Computed values

r2SCAN+U run on AgCoPdO4 (space group Imma), at 300 K finished: intragrain lattice thermal conductivity along a for a grain size of 100 nm = 6.7 W m⁻¹ K⁻¹, lattice contribution to the thermal conductivity along b within one grain of size 100 nm = 7.6 W m⁻¹ K⁻¹, lattice thermal conductivity along the c axis within a single 100 nm grain = 5.3 W m⁻¹ K⁻¹